First-principles data

* Hf5Co4Zn in P4/mmm, (110) surface, 4.4 Å film: PBEsol+DMFT electronic heat capacity coefficient γ 16.55 mJ/(mol K²)